First-principles data

NpCo2Ge2 (space group No. 139) by DFT (r2SCAN) → resistivity times mean free path along worst axis 20.8 ×10⁻¹⁶ Ω m²
Hf2Cr3Mn (space group No. 12) by DFT (r2SCAN) → resistivity times mean free path along worst axis 25.1 ×10⁻¹⁶ Ω m², spin polarisation of current 10 %
LaMgCu (space group C2/m) by DFT (r2SCAN) → resistivity times mean free path along worst axis 32.3 ×10⁻¹⁶ Ω m²
U2Fe12P7 (space group No. 174) by DFT (r2SCAN) → resistivity times mean free path along worst axis 188 ×10⁻¹⁶ Ω m², spin polarisation of current 28 %
Ti8Ta2Rh (space group No. 12) by DFT (r2SCAN) → resistivity times mean free path along worst axis 20.2 ×10⁻¹⁶ Ω m²
Sr2Zn4InGa3 (space group P-4m2) by DFT (r2SCAN) → resistivity times mean free path along worst axis 16.0 ×10⁻¹⁶ Ω m²
Hf4Co3Ru (space group No. 139) by DFT (r2SCAN) → resistivity times mean free path along worst axis 18.0 ×10⁻¹⁶ Ω m², spin polarisation of current 49 %
Sc2Pt4AlSi3 (space group P-4m2) by DFT (r2SCAN) → resistivity times mean free path along worst axis 15.9 ×10⁻¹⁶ Ω m²